Simulation summary

formula & symmetry & case & functional & remark & result \\
\hline
WCoB & Pnma & (112) surface, no spin & DFT (r2SCAN) & - & E_surf 3.5 J m-2 \\
Y2FeAu & P4/mmm, no. 123 & (001) plane strained biaxially by -1.5% & LDA+SOC & doubtful & density of electronic states g(E) within roughly 0.2 eV on either side of the Fermi level 0.651 states/eV per atom; largest local spin magnetic moment μ_spin 0.001 Bohr magnetons \\
Cu2SiS3 & Cmc2_1, no. 36 & point defect Si_i & r2SCAN with HSE06 band edges & - & zero-phonon line (ZPL) for hole capture at q = -1 1.33 eV; relaxation energy E_rel (hole capture, initial charge -1) 0.26 eV; average phonon energy ⟨ħω⟩ for hole trapping at a defect of charge -1 29 meV; S (Huang–Rhys, lower bound) for h⁺ capture at q = -1 8.8; ΔEb (classical, nonradiative hole capture, q = -1) 1.14 eV; luminescence band maximum for radiative capture of a hole by the defect with charge -1 1.08 eV \\
Y2PtAl & Amm2, no. 38 & - & DFT (r2SCAN) & - & heat of formation -0.9 eV/atom \\
Rb3OsH7 & Fmm2, no. 42 & - & DFT (r2SCAN) & - & volume 15 Å³/atom \\
Gd6RhCl10 & P-1 & - & r2SCAN+rVV10 & - & heat of formation -2.2 eV/atom \\
CdZnS2 & R3m, no. 160 & - & DFT (r2SCAN) & - & lowest zone-center optical phonon frequency (negative if imaginary) 34.15 cm^-1; average electronic part of the relative permittivity 5.512; orientationally averaged refractive index in the long-wavelength limit 2.348 \\
Zr4Fe7Si6 & Im-3m & - & DFT (r2SCAN) & - & logarithmic volume derivative of the magnetic moment 1.84; incompressibility K 140 GPa \\
CaMnPdAs2 & I-4m2 & - & DFT (r2SCAN) & - & 4p-projected electron count per As site in the occupied bands 4.1; barycentre of the filled part of the As 4p band referenced to the Fermi energy -3.83 eV \\
PdP4 & P21/c & - & DFT (r2SCAN) & - & shear modulus of elasticity 39.0 GPa; Young's modulus 103 GPa; lateral contraction ratio ν 0.32; mass per unit volume 4.50 g cm⁻³; incompressibility K 93.5 GPa; A^U 0.55 \\
Sc4Ni3Ir & Pmmm, no. 47 & (112) slab, without spin polarization & DFT (r2SCAN) & - & workfunction 3.8 eV \\
melt-quenched amorphous Ge24Te6Se63S7 (at.%) & - & - & r2SCAN with HSE06's shift & a learned potential made the glass & refractive index at 1550 nm 2.490 \\
Ni2GeSi & P2_1/m, no. 11 & (111) slab, without spin polarization & DFT (r2SCAN) & - & workfunction 4.7 eV \\
Y3In3TiTe8 & R-3m, no. 166 & - & r2SCAN+rVV10 & - & total spin moment (SOC included) 0.34 μB per formula unit \\
Ba3Sr2Al5Sn & P-6m2 & - & DFT (r2SCAN) & - & ρλ product along the least favorable axis 67.2 ×10⁻¹⁶ Ω m² \\
Ag3FePd3O8 & C2/m, no. 12 & - & r2SCAN+U & - & mean atoms-in-molecules (AIM) charge on Ag 0.57 e; mean atoms-in-molecules (AIM) charge on Fe 1.89 e; mean atoms-in-molecules (AIM) charge on Pd 1.34 e; mean atoms-in-molecules (AIM) charge on O -0.96 e \\
dorallcharite (TlFe3(SO4)2(OH)6) & - & - & r2SCAN+U and HSE06 & - & static dielectric constant 10 \\
La3FeIn3Ge2 & P-62m, no. 189 & - & DFT (r2SCAN) & - & volume 25 Å³/atom \\
P63/mmc Ti(0001) on Cmcm Gd3NbO7(100) & - & - & r2SCAN+rVV10 & - & shortest interatomic distance across the interface 1.90 Å; interface dipole (ID) 2.72 eV \\
RbGeAs & R3m & - & r2SCAN+rVV10 & - & electron effective mass for density of states calculations 0.13 m_0; effective density of states in the conduction band at room temperature 1.2e+18 per cm³; CB1–CB2 separation 1.46 eV; hole effective mass 0.31 m_0; hole DOS mass mdh 1.1 m_0; Nv at room temperature 2.9e+19 per cm³ \\
BeCdGe2As4 & I-42m, no. 121 & - & r2SCAN+rVV10 & - & total magnetic moment per atom 0.0 μ_B/atom \\
KSc3Cr2O8(OH)6 & R-3m, no. 166 & - & hybrid DFT (HSE06) & - & calculated smallest valence-to-conduction band separation at the same k-point 4.23 eV; calculated electronic band gap Eg with SOC included 4.20 eV \\
Sr2Au3In6 & P-62m, no. 189 & - & DFT (r2SCAN) & - & R(450 nm) 58 %; R(550 nm) 59 %; R(633 nm) 61 %; R(650 nm) 62 % \\
D023 titanium trialuminide & - & - & DFT (r2SCAN) & - & superconducting transition temperature for μ* = 0.10 0.00 K; superconducting transition temperature for μ* = 0.16 0.00 K \\
PbCeCuS4 & P2_1/m, no. 11 & - & DFT (r2SCAN) & - & nearest-neighbour Cu–S distance 2.24 Å; nearest-neighbour Ce–S distance 2.77 Å; nearest-neighbour Pb–S distance 2.81 Å \\
P42/mnm Bi2MgO6(110) on F-43m ZnSe(110) & - & - & r2SCAN+rVV10 with HSE06 band edges & - & valence band lineup (Bi2MgO6 measured from ZnSe) -1.24 eV; conduction band lineup (Bi2MgO6 measured from ZnSe) -2.51 eV \\
Ta3NbMo2 & I4/mmm & I4/mmm order with 67% unlike pairs & WC & - & density of electronic states g(E) within roughly 0.4 eV on either side of the Fermi level 1.004 states/eV per atom \\
VCrCo2 & P4/mmm, no. 123 & - & DFT (r2SCAN) & - & Fermi-level density of states 0.66 per eV per atom \\
SrCo2Ga2B & P4/mmm, no. 123 & - & DFT (r2SCAN) & - & electric field gradient (EFG) Vzz at strontium nuclei -4.84 ×10²¹ V/m²; Sr-site field-gradient asymmetry parameter 0.00; magnitude of CQ(Sr) 35.7 MHz; highest-frequency Sr NQR line 5.96 MHz; electric field gradient (EFG) Vzz at cobalt nuclei 3.66 ×10²¹ V/m²; Co-site field-gradient asymmetry parameter 0.58 \\
Pt2PdGe & Fmmm, no. 69 & - & hybrid DFT (HSE06) & - & calculated bandgap energy 0.0 eV \\
HgCdS2 & R3m, no. 160 & conduction electrons & HSE06 + SOC & - & peak thermoelectric power factor per relaxation time at room temperature 1.3 ×10¹⁰ W/(m K² s); peak thermoelectric power factor per relaxation time at 600 K 3.5 ×10¹⁰ W/(m K² s); peak thermoelectric power factor per relaxation time at 900 K 6.4 ×10¹⁰ W/(m K² s) \\
Cu2ScSb2O4Se2 & I4/mmm, no. 139 & - & r2SCAN+rVV10 & - & unscreened Drude plasma frequency ħω_p 2.05 eV; smallest principal Drude plasma energy ħω_p 0.58 eV; position of the lowest plasmon resonance 1.24 eV; above-plasmon transparency window width 0.72 eV; solar-weighted absorptance of an optically thick sample 67 %; visible transmittance T_vis at a film thickness of 10 nm 53 % \\